Compound, Method, Valence band lineup (AgAlTe2 measured from InBr) [eV], Conduction band lineup (AgAlTe2 measured from InBr) [eV]
AgAlTe2(101) on top of InBr(110), r²SCAN+rVV10 with HSE06 band edges, -0.04, 0.62